DFT results

Calculations on C$_{11}$H$_{17}$Cl$_3$O$_4$ [#4] with r²SCAN+rVV10 yield a formation energy of -0.4 eV/atom.